Mg2Bi [P6/mmm]; DFT (PBE); cell volume (3 atoms) 79.08 Å³
tetragonal InCr4 [I4/m]; DFT (PBEsol); conventional cell volume (Z = 2) 128.1 Å³; volume per atom 12.81 Å³